Calculated properties

Sc₄PdZn₃ (100) surface (Im3̄m, No. 229) by DFT (r2SCAN) => surface energy 1.6 J/m2
cubic CeO₂(110)/orthorhombic CaTiO₃(001) heterointerface by r²SCAN+rVV10 with HSE06 band edges => valence offset (film less substrate) 0.955 eV, conduction offset (film less substrate) 0.507 eV
C₄H₄BrCuO₄PS (P2₁/c, No. 14) by r²SCAN+rVV10 => nearest neighbours (H–O) 0.97 Å, nearest neighbours (H–C) 1.08 Å, nearest neighbours (C–C) 1.36 Å, nearest neighbours (P–O) 1.52 Å, nearest neighbours (C–S) 1.71 Å, nearest neighbours (Cu–O) 1.89 Å
gamma-MoC (P-6m2) by PET-OMAD-S (machine-learned potential) => elastic constant C44 210.7 GPa, highest zone-centre vibration of the computed cell 590.4 cm⁻¹, Poisson's ratio (Hill average) 0.231, longitudinal speed of sound in a polycrystal 8.293 km/s, transverse speed of sound in a polycrystal 4.905 km/s, elastic Debye temperature 746.9 K; vs experiment: MoC (hexagonal): Poisson's ratio 0.204; MoC (phase not stated): Debye temperature 620 K
MgNb₂O₆ (magnesium metaniobate) (P4₂/mnm, No. 136) by DFT (r2SCAN) => hole mass (in the ab plane) 1.8 m_e, hole mass (along c) 2.5 m_e
C₁₀H₃Br₂Cl₂IN₂ (P1, No. 1) by r²SCAN+rVV10 => hole mass (at 2° from a) 8.7 m_e, hole mass (at 6° from the normal to the ac plane) 15 m_e
Ba₂Sb₂O₇ (Imma, No. 74) by DFT (r2SCAN) => rms displacement at 298 K (O, a) 0.080 Å, rms displacement at 298 K (O, b) 0.087 Å, rms displacement at 298 K (O, c) 0.084 Å
fcc Cu(110)/half-Heusler LiAlGe(110) by r²SCAN+rVV10 => shortest distance across 2.44 Å, interface dipole 0.79 eV
MgPt3O6 (Cmmm) by the RPA on formation and cohesion (on r²SCAN's orbitals) => formation energy by the RPA -1.06 eV per atom, cohesive energy by the RPA 4.35 eV per atom
LiAl (Pm-3m), (210) surface by DFT (r2SCAN) => surface energy 0.8 J/m2
Ba₄AgGa (P4/mmm, No. 123) by r²SCAN+rVV10 => bulk modulus 17 GPa
full-Heusler ScNi₂Sn by DFT (r2SCAN) => mean phonon frequency (Sc) 227 cm-1, mean phonon frequency (Ni) 127 cm-1, mean phonon frequency (Sn) 139 cm-1
Ca₂Ga₂O₅ (Ima2, No. 46), Mn_Ca defect, 1 in 8 by r²SCAN+rVV10 => substitution energy 3.4 eV
Rb2Pt(CN)4 (Imma), self-trapped hole by DFT (r2SCAN) => trapping energy 0.29 eV, level above valence band 0.89 eV, distortion energy 0.60 eV
TaSb2 (C2/m) by DFT (r2SCAN) => net magnetic moment 0.0 μB/atom
LaCoH5 (Immm), at 6 GPa by DFT (r2SCAN) => density of states within about 0.2 eV of the Fermi level 0.098 states/eV per atom